r²SCAN+rVV10 predicts that rock-salt KF (100)/orthorhombic CsS (101) has a work of separation of 0.252 J/m², a shortest distance across of 2.80 Å and an interface dipole of 0.653 eV.